Computed values

Electrons in GaZn$_{3}$B$_{6}$PO$_{12}$ (space group R3m) was studied in r2SCAN + SOC, where its Seebeck coefficient at 600 K (doping 1e+18 per cm³) equals -521 μV/K, its Seebeck coefficient at 600 K (doping 1e+19 per cm³) equals -325 μV/K, its Seebeck coefficient at 600 K (doping 1e+20 per cm³) equals -149 μV/K and its Seebeck coefficient at 600 K (doping 1e+21 per cm³) equals -66 μV/K.